Simulation summary

We ran HSE06 on K$_2$BeS$_2$ (No. 72) and found that its conventional cell volume (Z = 4) is 473.2 Å³.
We ran r²SCAN+rVV10 on Tl$_5$AuBr$_8$ (No. 82) and found that its conventional cell volume (28 atoms) is 913.9 Å³ and its volume per atom is 32.64 Å³.